Calculated properties

Compound  Symmetry  Case  Method  Result
NiAlAs  F-43m  on the lattice of NiAlP  DFT (LDA)  electronic density of states near the Fermi level (within about 0.2 eV) 0.195 states/eV per atom; average Fermi velocity 5.732 10⁵ m/s; maximum spin magnetic moment on a single atom 0.000 Bohr magnetons
cubic Fr₂RbCmCl₆  #225  -  r²SCAN+rVV10  4p-projected electron count per Rb site in the occupied bands 6.0; normalized first moment of the occupied Rb 4p projected density of states about the VBM -8.52 eV; Cm 6d orbital occupancy per atom 1.8; Cm 5f orbital occupancy per atom 7.1; mean energy of filled Cm 5f states referenced to the top of the valence band -0.98 eV; 3p-projected electron count per Cl site in the occupied bands 5.6
cubic ScAgZnAl  #216  (001)-plane biaxial strain: +3%, cell clamped out of plane  DFT-r2SCAN  lowest zone-center optical phonon frequency (negative if imaginary) 106.0 cm⁻¹
tetragonal Fr₃BeH₅  #140  -  r²SCAN shifted to the HSE06 gap  static refractive index n(0) 1.79; electronic part of the relative permittivity (εel) 3.19; refractive index at 589 nm 1.83; birefringence in the long-wavelength limit 0.013; Δn at 589 nm 0.016; νd 22
tetragonal FeNiZn₂  #123  -  DFT-r2SCAN  V/N 12.1 Å3/atom
monoclinic Sc₄Nb₂Ga₃C₃  #15  -  DFT-r2SCAN  density of electronic states at εF 0.37 per eV per atom
rhombohedral BaCa₂Ag₉  #166  -  DFT-r2SCAN  closest Ag–Ag contact distance 2.82 Å; Ca–Ag nearest-neighbor distance 3.32 Å; Ba–Ag nearest-neighbor distance 3.34 Å
La2RhIr3As4  P-4m2  -  DFT-r2SCAN  5d-projected electron count per La site in the occupied bands 2.2; occupied La 5d band center relative to the Fermi level -2.94 eV; 4f-projected electron count per La site in the occupied bands 0.2; occupied La 4f band center relative to the Fermi level -2.00 eV; 4d-projected electron count per Rh site in the occupied bands 8.2; occupied Rh 4d band center relative to the Fermi level -2.78 eV
Sc2MnIr3  P-3m1  -  DFT (LDA)  magnetization M 0.72 μ_B/atom
orthorhombic Sr₃ZnAl₄  #59  -  DFT-r2SCAN  unscreened Drude plasma energy 2.37 eV; lowest principal unscreened plasma frequency 1.28 eV; lowest plasmon energy ħω_pl 11.10 eV; αs (opaque sample) 47 %; visible light transmittance of a 10 nm film 22 %; spectral width of the hyperbolic regime 0.09 eV
cubic MgRuPdIn  #216  (111) biaxial strain, ε = -2.4%  PET-OMAD-S (machine-learned potential)  V/N 15.3 Å3/atom
monoclinic La₂Mg₃Pd₂  #12  -  DFT-r2SCAN  G 23.6 GPa; Young's modulus of elasticity 62.5 GPa; Poisson ratio (ν) 0.32; density ρ 5.59 g/cm^3; bulk modulus (K) 58.5 GPa; universal anisotropy index (5G_V/GR + KV/KR − 6) 1.1